rubidium lithium telluride (RbLiTe) (P4/nmm)
functional: the RPA on the volume (on r²SCAN's orbitals)
equilibrium volume V0 within the random phase approximation (RPA): 31.46 Å3/atom